Computed values

B2 cobalt monosilicide by PET-OMat-S (machine-learned potential) → unit cell volume (Z = 1) 21.60 Å³, volume per atom 10.80 Å³